Computed values

## thallium mercury manganese chloride Tl₂HgMnCl₆ (#12)
r2SCAN+U+rVV10 results
distance to the next valence band of its spin: 0.53 eV